We ran DFT (r2SCAN) on Li₆LaPd₂ in #123 and found that its mean Bader atomic volume of lithium is 4.4 Å³, its mean Bader atomic volume of lanthanum is 23.4 Å³ and its mean Bader atomic volume of palladium is 41.9 Å³. When VO in #59 is calculated with r²SCAN+U, the elastic constant C44 is 61.7 GPa, the elastic constant C55 is 195 GPa and the elastic constant C66 is 67.2 GPa.